Computed values

* B3 aluminum antimonide: r2SCAN+rVV10 lattice thermal conductivity in its best direction at 300 K by the Boltzmann equation in r2SCAN 56.30 W/(m K)